First-principles data

La₂NiPtO₆ (P2₁/c, no. 14) by r2SCAN+U => density-of-states mass of conduction electrons 5.4 m₀, effective density of states in the conduction band at 300 K 3.1e+20 per cm³, spacing of the two lowest conduction bands in the spin channel of the CBM 0.00 eV, hole effective mass 2.6 m₀, hole DOS effective mass 4.0 m₀, valence band effective density of states N_v at 300 K 2e+20 per cm³
Rb₅Co₂O₄ (P-1, no. 2) by r2SCAN => density-of-states mass of conduction electrons 18 m₀, effective density of states in the conduction band at 300 K 1.9e+21 per cm³, spacing of the two lowest conduction bands in the spin channel of the CBM 0.31 eV, hole DOS effective mass 31 m₀, valence band effective density of states N_v at 300 K 4.3e+21 per cm³, splitting between the top valence band and the next same-spin band 0.01 eV
C₁₂H₁₄I₂N₂ (P2₁/c, no. 14) by r2SCAN+rVV10 => density-of-states mass of conduction electrons 13 m₀, effective density of states in the conduction band at 300 K 1.2e+21 per cm³, energy offset of the second conduction band from the first 0.00 eV, hole effective mass 5.1 m₀, hole DOS effective mass 6.6 m₀, valence band effective density of states N_v at 300 K 4.2e+20 per cm³
Tl2InVCl6 (P-1) by r2SCAN+U+rVV10 => density-of-states mass of conduction electrons 4.3 m₀, effective density of states in the conduction band at 300 K 2.2e+20 per cm³, spacing of the two lowest conduction bands in the spin channel of the CBM 1.20 eV, hole effective mass 3.5 m₀, hole DOS effective mass 6.2 m₀, valence band effective density of states N_v at 300 K 3.8e+20 per cm³
BaFeN₂ (Cmce, no. 64) by r2SCAN => density-of-states mass of conduction electrons 4.4 m₀, effective density of states in the conduction band at 300 K 2.3e+20 per cm³, spacing of the two lowest conduction bands in the spin channel of the CBM 0.06 eV, hole effective mass 2.5 m₀, hole DOS effective mass 6.6 m₀, valence band effective density of states N_v at 300 K 4.2e+20 per cm³
C15H14BrNO2 (P-1) by r2SCAN+rVV10 => density-of-states mass of conduction electrons 2.2 m₀, effective density of states in the conduction band at 300 K 8.1e+19 per cm³, energy offset of the second conduction band from the first 0.09 eV, hole effective mass 6.0 m₀, hole DOS effective mass 5.2 m₀, valence band effective density of states N_v at 300 K 2.9e+20 per cm³
Ba3MnNpS6 (R-3c) by r2SCAN+rVV10 => density-of-states mass of conduction electrons 12 m₀, effective density of states in the conduction band at 300 K 1e+21 per cm³, spacing of the two lowest conduction bands in the spin channel of the CBM 0.00 eV, hole effective mass 2.8 m₀, hole DOS effective mass 5.0 m₀, valence band effective density of states N_v at 300 K 2.8e+20 per cm³
MgInUCl₆ (P-31c, no. 163) by r2SCAN+U => density-of-states mass of conduction electrons 4.2 m₀, effective density of states in the conduction band at 300 K 2.2e+20 per cm³, spacing of the two lowest conduction bands in the spin channel of the CBM 0.00 eV, spin splitting between the conduction band edges 0.25 eV, hole DOS effective mass 32 m₀, valence band effective density of states N_v at 300 K 4.5e+21 per cm³
Fr₃IBr₂ (P-3m1, no. 164) by r2SCAN+rVV10 => density-of-states mass of conduction electrons 0.33 m₀, effective density of states in the conduction band at 300 K 4.8e+18 per cm³, energy offset of the second conduction band from the first 1.38 eV, hole effective mass 10 m₀, hole DOS effective mass 13 m₀, valence band effective density of states N_v at 300 K 1.1e+21 per cm³
LaTi4(PO4)6 (P1) by r2SCAN+U => density-of-states mass of conduction electrons 17 m₀, effective density of states in the conduction band at 300 K 1.7e+21 per cm³, spacing of the two lowest conduction bands in the spin channel of the CBM 0.02 eV, spin splitting between the conduction band edges 0.01 eV, hole DOS effective mass 13 m₀, valence band effective density of states N_v at 300 K 1.2e+21 per cm³
MgFeSiO₄ olivine by r2SCAN+U => density-of-states mass of conduction electrons 0.52 m₀, effective density of states in the conduction band at 300 K 9.5e+18 per cm³, spacing of the two lowest conduction bands in the spin channel of the CBM 0.42 eV, hole effective mass 40 m₀, hole DOS effective mass 20 m₀, valence band effective density of states N_v at 300 K 2.2e+21 per cm³
MnH₂Se₂O₈ (P2₁/c, no. 14) by r2SCAN+U => density-of-states mass of conduction electrons 0.58 m₀, effective density of states in the conduction band at 300 K 1.1e+19 per cm³, spacing of the two lowest conduction bands in the spin channel of the CBM 0.63 eV, hole effective mass 25 m₀, hole DOS effective mass 11 m₀, valence band effective density of states N_v at 300 K 8.8e+20 per cm³
Ca₄P₂Te (I-42d, no. 122) by r2SCAN+rVV10 => density-of-states mass of conduction electrons 5.3 m₀, effective density of states in the conduction band at 300 K 3e+20 per cm³, energy offset of the second conduction band from the first 0.00 eV, hole effective mass 0.59 m₀, hole DOS effective mass 0.97 m₀, valence band effective density of states N_v at 300 K 2.4e+19 per cm³
Rb₂SrPaS₄ (P2/m, no. 10) by r2SCAN+rVV10 => density-of-states mass of conduction electrons 2.3 m₀, effective density of states in the conduction band at 300 K 9e+19 per cm³, spacing of the two lowest conduction bands in the spin channel of the CBM 0.02 eV, spin splitting between the conduction band edges 0.22 eV, hole effective mass 22 m₀, hole DOS effective mass 8.0 m₀
Cs₂AuF₆ (C2/m, no. 12) by r2SCAN => density-of-states mass of conduction electrons 15 m₀, effective density of states in the conduction band at 300 K 1.5e+21 per cm³, spacing of the two lowest conduction bands in the spin channel of the CBM 0.00 eV, hole DOS effective mass 23 m₀, valence band effective density of states N_v at 300 K 2.7e+21 per cm³, splitting between the top valence band and the next same-spin band 1.27 eV
SmBS₃ (Pna2₁, no. 33) by r2SCAN => density-of-states mass of conduction electrons 7.2 m₀, effective density of states in the conduction band at 300 K 4.8e+20 per cm³, energy offset of the second conduction band from the first 0.00 eV, hole effective mass 2.3 m₀, hole DOS effective mass 5.1 m₀, valence band effective density of states N_v at 300 K 2.9e+20 per cm³
K2La2PaS6 (C2/m) by r2SCAN+rVV10 => density-of-states mass of conduction electrons 3.4 m₀, effective density of states in the conduction band at 300 K 1.6e+20 per cm³, spacing of the two lowest conduction bands in the spin channel of the CBM 0.00 eV, spin splitting between the conduction band edges 0.08 eV, hole effective mass 46 m₀, hole DOS effective mass 10 m₀
Rb₂H₂P₂O₆·2H₂O (P2₁/c, no. 14) by r2SCAN => density-of-states mass of conduction electrons 0.91 m₀, effective density of states in the conduction band at 300 K 2.2e+19 per cm³, energy offset of the second conduction band from the first 0.19 eV, hole effective mass 12 m₀, hole DOS effective mass 8.6 m₀, valence band effective density of states N_v at 300 K 6.3e+20 per cm³
Tl₂Ag₂PuSe₄ (C2/m, no. 12) by r2SCAN+rVV10 => density-of-states mass of conduction electrons 6.8 m₀, effective density of states in the conduction band at 300 K 4.4e+20 per cm³, spacing of the two lowest conduction bands in the spin channel of the CBM 0.03 eV, hole effective mass 1.3 m₀, hole DOS effective mass 1.9 m₀, valence band effective density of states N_v at 300 K 6.6e+19 per cm³
K₂YbP₄O₁₂ (I-4, no. 82) by r2SCAN => density-of-states mass of conduction electrons 0.58 m₀, effective density of states in the conduction band at 300 K 1.1e+19 per cm³, energy offset of the second conduction band from the first 2.08 eV, energy spacing of the two uppermost valence bands 0.01 eV
PaSeSBr (P3m1, no. 156) by r2SCAN+rVV10 => density-of-states mass of conduction electrons 23 m₀, effective density of states in the conduction band at 300 K 2.8e+21 per cm³, energy offset of the second conduction band from the first 0.00 eV, hole effective mass 1.7 m₀, hole DOS effective mass 5.1 m₀, valence band effective density of states N_v at 300 K 2.9e+20 per cm³
Ag₃IBr₂ (Imm2, no. 44) by r2SCAN+rVV10 => density-of-states mass of conduction electrons 0.22 m₀, effective density of states in the conduction band at 300 K 2.6e+18 per cm³, energy offset of the second conduction band from the first 3.03 eV, hole effective mass 1.2 m₀, hole DOS effective mass 2.2 m₀, valence band effective density of states N_v at 300 K 8.3e+19 per cm³
Na₃GaF₆ (sodium hexafluorogallate) (R-3, no. 148) by r2SCAN => density-of-states mass of conduction electrons 0.58 m₀, effective density of states in the conduction band at 300 K 1.1e+19 per cm³, energy offset of the second conduction band from the first 4.49 eV, energy spacing of the two uppermost valence bands 0.00 eV
TiVO₄ (Cmmm, no. 65) by r2SCAN+U => density-of-states mass of conduction electrons 4.1 m₀, effective density of states in the conduction band at 300 K 2.1e+20 per cm³, spacing of the two lowest conduction bands in the spin channel of the CBM 0.00 eV, hole effective mass 2.8 m₀, hole DOS effective mass 6.7 m₀, valence band effective density of states N_v at 300 K 4.4e+20 per cm³
Hg₂Mo₅O₁₆ (P2/c, no. 13) by r2SCAN => density-of-states mass of conduction electrons 5.3 m₀, effective density of states in the conduction band at 300 K 3.1e+20 per cm³, energy offset of the second conduction band from the first 0.00 eV, hole effective mass 3.5 m₀, hole DOS effective mass 3.1 m₀, valence band effective density of states N_v at 300 K 1.4e+20 per cm³
C₄H₆CoO₆ (P2₁/c, no. 14) by r2SCAN+U+rVV10 => density-of-states mass of conduction electrons 18 m₀, effective density of states in the conduction band at 300 K 2e+21 per cm³, spacing of the two lowest conduction bands in the spin channel of the CBM 0.98 eV, hole effective mass 11 m₀, intralayer hole effective mass 7.8 m₀, hole DOS effective mass 15 m₀
Be2GeO4 (R-3) by r2SCAN => density-of-states mass of conduction electrons 0.51 m₀, effective density of states in the conduction band at 300 K 9.1e+18 per cm³, energy offset of the second conduction band from the first 1.70 eV, hole effective mass 4.5 m₀, hole DOS effective mass 10 m₀, valence band effective density of states N_v at 300 K 7.9e+20 per cm³
La3CuO2S3 (Pnma) by r2SCAN => density-of-states mass of conduction electrons 1.8 m₀, effective density of states in the conduction band at 300 K 6.2e+19 per cm³, energy offset of the second conduction band from the first 0.00 eV, hole effective mass 0.80 m₀, hole DOS effective mass 1.2 m₀, valence band effective density of states N_v at 300 K 3.5e+19 per cm³
defect chalcopyrite cadmium selenogallate by r2SCAN+rVV10 => density-of-states mass of conduction electrons 0.17 m₀, effective density of states in the conduction band at 300 K 1.8e+18 per cm³, energy offset of the second conduction band from the first 1.31 eV, hole effective mass 0.94 m₀, hole DOS effective mass 1.9 m₀, valence band effective density of states N_v at 300 K 6.7e+19 per cm³
monoclinic europous iodide by r2SCAN+rVV10 => density-of-states mass of conduction electrons 0.87 m₀, effective density of states in the conduction band at 300 K 2e+19 per cm³, spacing of the two lowest conduction bands in the spin channel of the CBM 0.02 eV, spin splitting between the conduction band edges 0.61 eV, hole DOS effective mass 33 m₀, valence band effective density of states N_v at 300 K 4.8e+21 per cm³
C₈H₈Cl₂CuNO₂ (P-1, no. 2) by r2SCAN+rVV10 => density-of-states mass of conduction electrons 5.4 m₀, effective density of states in the conduction band at 300 K 3.2e+20 per cm³, energy offset of the second conduction band from the first 0.15 eV, hole DOS effective mass 20 m₀, valence band effective density of states N_v at 300 K 2.2e+21 per cm³, energy spacing of the two uppermost valence bands 0.25 eV
RbAl₂F₇ (P2/m, no. 10) by r2SCAN => density-of-states mass of conduction electrons 0.55 m₀, effective density of states in the conduction band at 300 K 1e+19 per cm³, energy offset of the second conduction band from the first 2.49 eV, hole effective mass 5.8 m₀, hole DOS effective mass 11 m₀, valence band effective density of states N_v at 300 K 8.6e+20 per cm³